DFT results

Calculations on a neutral Ge vacancy (V_Ge) in MgAg2GeO4 [I-4] (Ge-rich) with r2SCAN yield a formation energy of 9.41 eV.